formula  space group  case  method  remark  result  expt.
orthorhombic CaCuO2  Cmmm, #65  -  HSE  -  magnitude of the largest Cu magnetic moment within atomic spheres 0.68 μ_B  CaCuO2 (P4/mmm): ordered moment = 0.51 μB (for Cu)
tetragonal Hf4Ru5Ga  P4/mmm, #123  -  r²SCAN  -  Hf 5d orbital occupancy per atom 2.8; mean energy of the filled hafnium 5d states measured from the Fermi level -2.86 eV; Ru 4d orbital occupancy per atom 7.4; mean energy of the filled ruthenium 4d states measured from the Fermi level -2.52 eV; Ga 4s orbital occupancy per atom 1.0; mean energy of the filled gallium 4s states measured from the Fermi level -7.28 eV  -
Mo2AsS2  P21/m  -  GGA-PBEsol  -  ΘD (elastic) 410.3 K  -
SrMnFeP2  I-4m2  -  HSE  -  calculated smallest direct gap 0.60 eV  -
monoclinic Fe6Ga5  C2/m, #12  calculated at 600 K  r²SCAN  metallic, and in good metals electrons carry most of the heat; the lattice part leaves out scattering by electrons, so may be too high  phonon thermal conductivity 1.4 W m-1 K-1; phonon thermal conductivity of the isotopically pure crystal 1.4 W m-1 K-1; κL at 100 nm grain size 1.3 W m-1 K-1; thermal diffusivity due to phonons 0.45 mm²/s; heat capacity at constant volume (Cv) 3.09 MJ/(m³ K); heat-capacity-weighted anharmonic phonon linewidth as a percentage of frequency 5.1  -
tetradymite-type Sb2Te2Se  -  fluorine incorporated on the tellurium sublattice, growth conditions giving the lowest defect formation energy  r2SCAN+rVV10 with HSE06 band edges  further charges may be stable  formation energy (EF = Eg/2) 1.06 eV  -
rhombohedral AgNiF3  R-3c, #167  -  r2SCAN+U  -  electron density-of-states effective mass 0.47 m_e; conduction-band effective DOS at room temperature 8e+18 cm^-3; energy separation to the next conduction band of the same spin 2.11 eV; mh* 9.4 m_e; DOS effective mass m*_DOS (holes) 27 m_e; hole effective density of states (Nv) at room temperature 3.6e+21 cm^-3  -
(010)-oriented cation-ordered orthorhombic ZnTiN2 surface  -  top layer ZnTiN2, then ZnTiN2, pattern: 2 of 2 that end so  r²SCAN  -  displacement of surface nitrogen atoms away from the middle of the slab -0.04 Å; displacement of surface zinc atoms away from the middle of the slab -0.29 Å; displacement of surface titanium atoms away from the middle of the slab 0.00 Å  -
rhombohedral CdFeSn(PO4)3  R3c, #161  -  r2SCAN+U  -  Cd 4d orbital occupancy per atom 10; occupied Cd 4d band center relative to the valence band maximum -6.39 eV; Fe 3d orbital occupancy per atom 5.6; occupied Fe 3d band center relative to the valence band maximum -5.66 eV; Sn 5s orbital occupancy per atom 0.6; occupied Sn 5s band center relative to the valence band maximum -8.59 eV  -
orthorhombic Ag5Au2Bi  Immm, #71  -  HSE  -  calculated energy gap including spin-orbit interaction 0.00 eV  -
Na6O(AsO4)Cl  F-43m  -  r2SCAN with spin–orbit coupling  -  spin splitting ΔEVB 2 meV; magnitude of the conduction-band spin splitting 0.00 meV  -
La2Si2O7 (001)/SrSb2O6 (11-20) heterojunction  -  -  r2SCAN+rVV10 with HSE06 band edges  -  VBM of La2Si2O7 relative to SrSb2O6 0.94 eV; CBM of La2Si2O7 relative to SrSb2O6 3.03 eV  -